First-principles data

[r2SCAN] orthorhombic CdBeSe2 (space group Pmc2_1): mean polar LO phonon energy = 34 meV
[HSE06+SOC] CaCO3-IIIb (space group P-1), holes: 300 K Seebeck coefficient when doped to 1e+18 carriers per cubic centimeter = 691 μV/K, 300 K Seebeck coefficient when doped to 1e+19 carriers per cubic centimeter = 493 μV/K, 300 K Seebeck coefficient when doped to 1e+20 carriers per cubic centimeter = 297 μV/K, 300 K Seebeck coefficient when doped to 1e+21 carriers per cubic centimeter = 119 μV/K
[r²SCAN+rVV10] orthorhombic La2NiBi (100) (space group Pnma), terminated by Bi over La and Ni: surface relaxation Δz of the outer Bi atoms (relative to the slab center, outward positive) = -0.01 Å
[r2SCAN] orthorhombic Cs3Rh2O4 (space group Cmcm): principal EFG component V_zz at the Rh site = -6.63 ×10²¹ V/m², electric field gradient asymmetry η at the rhodium nucleus = 0.34
[LDA] hexagonal LiHf4InC2 (space group P-6m2) (remark: doubtful: it includes the strain energy of another functional's geometry): formation energy = -0.56 eV/atom
[r2SCAN] orthorhombic YbPdAl2 (space group Cmcm): PDOS(E_F) of ytterbium 5d orbitals per eV per atom of Yb = 0.45, PDOS(E_F) of ytterbium 4f orbitals per eV per atom of Yb = 1.68, PDOS(E_F) of palladium 4d orbitals per eV per atom of Pd = 0.13, PDOS(E_F) of aluminum 3p orbitals per eV per atom of Al = 0.41
[rVV10] rhombohedral SrCdAsI (space group R-3m), +1% (0001) biaxial strain: computed direct band gap = 0.419 eV
[r²SCAN+SOC] tetragonal BaFe2Se4 (space group I4/m): magnetocrystalline anisotropy constant = -0.38 MJ/m³, anisotropy energy E_ani = -0.22 meV per magnetic atom